Calculated properties

When Sc5Al2Sn (#140) is calculated with r²SCAN, the E_form is -0.49 eV atom⁻¹.
We ran r²SCAN on Ag4S2F (#63) and found that its E_form is -0.40 eV atom⁻¹.
When PdCu5Ga2 (P-4m2) is calculated with r²SCAN, the E_form is -0.18 eV atom⁻¹.
We ran LDA on HgMg3STe3 (#156) and found that its E_form is -0.79 eV atom⁻¹.
When LaYNiPt (#38) is calculated with r²SCAN, the E_form is -0.80 eV atom⁻¹.
We ran r²SCAN on BaSr11Fe8O24 (C2/m) and found that its E_form is -2.50 eV atom⁻¹.
When VBSeS3 (#12) is calculated with r²SCAN+rVV10, the E_form is -0.70 eV atom⁻¹.
When CaCr2F12 (#2) is calculated with r²SCAN+U+rVV10, the E_form is -2.69 eV atom⁻¹.
We ran r²SCAN on BaRuSi (#129) and found that its E_form is -0.63 eV atom⁻¹.
When Ni3CuInBi (#156) is calculated with HSE06 (remark: doubtful: it includes the strain energy of another functional's geometry), the E_form is -0.02 eV atom⁻¹.
When U2CoAl4Ge2 (#139) is calculated with r²SCAN, the E_form is -0.45 eV atom⁻¹.
In experiments on VB (Cmcm), the formation enthalpy is -138.49 kJ/mol (298 K). When VB (I41/amd) is calculated with r²SCAN, the E_form is -0.91 eV atom⁻¹.